Computed values

## ZnS (P3m1, no. 156), F substitutional on S (F_S), Wyck. 1a, frac. coords. 0 0 0.34
r2SCAN with HSE06 band edges results
trap level Et − Ev (+1/−1): 2.53 eV
trap depth Ec − Et (+1/−1): 0.86 eV

## MgP2O6 (C2/c, no. 15), Cl substitutional on O (Cl_O), 8f site, fractional coordinates 0.03, 0.38, 0.4
r2SCAN with HSE06 band edges results
trap level Et − Ev (+1/−1): 5.06 eV
trap depth Ec − Et (+1/−1): 2.68 eV

## CdSiAsP (I212121, no. 24), As-on-Si antisite (As_Si)
hybrid DFT (HSE06) results
trap level Et − Ev (+1/0): 1.35 eV
trap depth Ec − Et (+1/0): 0.50 eV
trap level Et − Ev (0/−1): 1.59 eV
trap depth Ec − Et (0/−1): 0.26 eV

## diamond-cubic Ge, F–F defect pair (F_i–F_i)
DFT (r2SCAN) results
trap level Et − Ev (0/−2): 0.48 eV